Calculated properties

According to HSE06 with spin–orbit coupling, WGe2 (tungsten digermanide) (Pnma, orthorhombic) has a undoped Seebeck coefficient (a, 300 K) of -33 μV/K, a undoped Seebeck coefficient (a, 600 K) of -44 μV/K, a undoped Seebeck coefficient (a, 900 K) of -48 μV/K, a undoped Seebeck coefficient (b, 300 K) of 38 μV/K, a undoped Seebeck coefficient (b, 600 K) of 62 μV/K and a undoped Seebeck coefficient (b, 900 K) of 73 μV/K.